With r²SCAN, we obtain for CaAgSe2 in P4/mmm, No. 123 a formation energy of -1.1 eV/atom.
Calculations on Ca2Ni3IrSn4 in P-4m2, No. 115 with r²SCAN yield a field gradient Vzz (Ca) of -0.43 ×10²¹ V/m², a field gradient's asymmetry (Ca) of 0.84, a quadrupole coupling size (Ca) of 0.427 MHz and a highest NQR line (Ca) of 0.085 MHz.
Calculations on ordered SnSe0.5S0.5 in Pmn2_1, No. 31 with r2SCAN + SOC (remark: The undoped crystal's own electrons and holes change the coefficient by 10 μV/K or more up to 10¹⁸ per cm³ at 900 K, and the second set's often at heavier doping and lower temperature too. Those values hang on the gap, and on giving electrons and holes the same relaxation time. r2SCAN usually makes a gap too narrow. HSE06 gives these bands a gap of 1.01 eV) yield a undoped Seebeck coefficient with scattering by density of states (600 K) of -550 μV/K and a undoped Seebeck coefficient with scattering by density of states (900 K) of -341 μV/K.
Calculations on BaMnO2Cl in Cmcm, No. 63 with r2SCAN+U yield an electron mass (along c) of 1.0 m_e and an electron mass (along a) of 5.6 m_e.